First-principles data

HSE06@PBE predicts that a neutral native selenium interstitial in ordered PbS0.25Se0.75 in #123 (32-atom cell) has a calculated maximum gap around the Fermi energy of 0.616 eV and a calculated gap between the highest occupied and lowest unoccupied levels of 0.616 eV.
HISS gives a neutral native sulfur interstitial in Li2CoGeS4 in #7 (32-atom cell) a calculated maximum gap around the Fermi energy of 3.117 eV, a calculated gap between the highest occupied and lowest unoccupied levels of 3.117 eV, a net μ_spin per cell of 10 Bohr magnetons and a maximum local spin moment of 2.592 Bohr magnetons.